Calculated properties

* ordered Mg0.75Zn0.25Se (space group No. 215), substitutional Li impurity at the Zn site: r2SCAN+rVV10 with HSE06 band edges (remark: further charges may be stable) zero-phonon line for electron capture in charge state 0 2.44 eV, reorganisation energy λ for electron capture by a centre of charge 0 0.73 eV, mean phonon energy ħω for electron capture at q = 0 26 meV, Huang–Rhys factor (lower bound) for electron capture in the 0 charge state 27.4, classical nonradiative multiphonon (NMP) barrier for electron capture in charge state 0 1.01 eV, emission peak energy for radiative electron capture in charge state 0 1.71 eV
* Ce2Al2Sn (space group No. 63): r2SCAN volume per atom 27.1 A^3/atom
* BaNi4O8 (space group No. 166): r2SCAN net magnetization 0.15 Bohr magnetons per atom
* CrVO4 (chromium orthovanadate) (space group No. 74): HSE06, on the structure from r2SCAN+U optical permittivity ε_opt 5.88